First-principles data

r2SCAN with spin–orbit coupling predicts that holes in BaAgBiSe3 (P21/m) (remark: The undoped crystal's own electrons and holes change the coefficient by 10 μV/K or more up to 10¹⁸ per cm³ at 600 K and up to 10¹⁹ at 900 K, and the second set's often at heavier doping and lower temperature too. Those values, of which some even have their sign reversed, hang on the gap, and on giving electrons and holes the same relaxation time. r2SCAN usually makes a gap too narrow. HSE06 gives these bands a gap of 1.00 eV) has a highest power factor over relaxation time (300 K) of 8.9 ×10¹⁰ W/(m K² s), a highest power factor over relaxation time (600 K) of 12 ×10¹⁰ W/(m K² s) and a highest power factor over relaxation time (900 K) of 14 ×10¹⁰ W/(m K² s).

r2SCAN predicts that Pd5TlAs (No. 123) has a percent change of axes for 1 percent of volume (a) of 0.32 and a percent change of axes for 1 percent of volume (c) of 0.35.

r2SCAN gives AgTaNbSb3 (No. 24) a density of states within about 0.4 eV of the Fermi level of 0.515 states/eV per atom.

r2SCAN+rVV10 predicts that Eu(H2PO4)2 (No. 1) has a formation energy of -2.1 eV per atom.

r2SCAN predicts that LaSc3Fe (No. 221) has a colour CIELAB (L*) of 81, a colour CIELAB (a*) of -2, a colour CIELAB (b*) of 0.00 and a colour CIELAB (C*) of 2.

r2SCAN gives Bi4PdO7 (C2/m) an energy above hull of 100 meV/atom, a cohesive energy of 3.84 eV/atom, a density of 9.89 g/cm³ and a formation energy with spin-orbit coupling of -0.917 eV/atom.

r2SCAN predicts that Sr2Ca3Sn4 (P21/c) has a states at the Fermi level per eV per atom of its element (Sr 4d) of 0.55, a states at the Fermi level per eV per atom of its element (Ca 3d) of 0.55, a states at the Fermi level per eV per atom of its element (Sn 5s) of 0.006 and a states at the Fermi level per eV per atom of its element (Sn 5p) of 1.01.

r2SCAN+rVV10 predicts that Ag2BiAlSe4 (No. 31) has an electrons per atom (filled shells, Se 4p) of 4.7 and a band centre from the valence band top (filled shells, Se 4p) of -2.69 eV.

r2SCAN+rVV10 gives La8P3SeS4 (No. 166) a unscreened plasma energy of free electrons of 4.05 eV, a least unscreened plasma energy over polarisations of 3.96 eV, a lowest plasmon of 1.73 eV, a width of clear window above plasmon of 0.35 eV, a sunlight absorbed by an opaque piece of 51 % and a daylight through a 10 nm film of 80 %.

LDA predicts that Zr4BN3 (No. 221) (pressurized to 8 GPa) has a density of states within about 0.2 eV of the Fermi level of 0.314 states/eV per atom.

r2SCAN gives Sc2RhCuAl4 (No. 38) a unscreened plasma energy of free electrons of 3.72 eV, a least unscreened plasma energy over polarisations of 2.64 eV, a lowest plasmon of 15.43 eV, a plasmonic quality −ε1/ε2 at 633 nm of 0.12, a sunlight absorbed by an opaque piece of 43 % and a daylight through a 10 nm film of 26 %.

r2SCAN+U gives MgCrF6 (No. 148) a field gradient Vzz (Mg) of -0.107 ×10²¹ V/m², a field gradient's asymmetry (Mg) of 0.00, a quadrupole coupling size (Mg) of 0.515 MHz, a highest NQR line (Mg) of 0.155 MHz, a field gradient Vzz (Cr) of 10.5 ×10²¹ V/m² and a field gradient's asymmetry (Cr) of 0.00.

HSE06 gives CdPbTeO6 (No. 149) a volume of 13 Å³ per atom.

r2SCAN+rVV10 gives Lu(OH)2Cl (No. 62) (temperature: 300 K) a lattice thermal conductivity within one 100 nm grain (b) of 6.6 W/(m K) and a lattice thermal conductivity within one 100 nm grain (c) of 3.5 W/(m K).

r2SCAN gives Ca12MgPd5 (No. 71) a states at the Fermi level of 0.66 per eV per atom.

r2SCAN gives Lu3TlC (Pm-3m) a mean Bader charge (Lu) of 1.56 e, a mean Bader charge (Tl) of -2.32 e and a mean Bader charge (C) of -2.36 e.

HSE06 gives NaTlTi4(PO4)6 (R-3) a theoretical band gap of 4.0 eV.

HSE06 predicts that AgCoO3 (No. 2) has a theoretical band gap of 1.1 eV.

r2SCAN gives Cu2HgSiSe4 (No. 121) a volume of 23 Å³ per atom.

optB88-vdW predicts that Ca4TaNbN6 (C2) has a volume of 13 Å³ per atom.

r2SCAN+U+rVV10 predicts that Mg5FeCl12 (No. 12) has a nearest neighbours (Fe–Cl) of 2.49 Å and a nearest neighbours (Mg–Cl) of 2.49 Å.

r2SCAN with spin–orbit coupling predicts that Au2S (No. 224) has a valence split off energy of 0.42 eV, a valence spin splitting of 0.00 meV, a valence spin splitting coefficient α of 0.00 eV Å, a conduction spin splitting of 0.00 meV and a conduction spin splitting coefficient α of 0.00 eV Å.

r2SCAN predicts that La3Mg3AuTl2 (No. 189) has a unscreened plasma energy of free electrons of 2.44 eV, a least unscreened plasma energy over polarisations of 1.81 eV, a lowest plasmon of 11.10 eV, a plasmonic quality −ε1/ε2 at 633 nm of 0.25, a sunlight absorbed by an opaque piece of 43 % and a daylight through a 10 nm film of 26 %.

r2SCAN predicts that Ba2SrWO6 (No. 12) has a work of adhesion to Pt(111) by r2SCAN of 0.36 J/m², an energy of the interface with Pt(111) by r2SCAN of 2.35 J/m² and a wetting ratio with Pt(111) by r2SCAN of 0.11.